At the HSE06+D3(BJ) level, AsFCl2 (Cm) (at 3 GPa) shows a lowest zone-center optical phonon frequency (negative if imaginary) of 85.70 cm-1.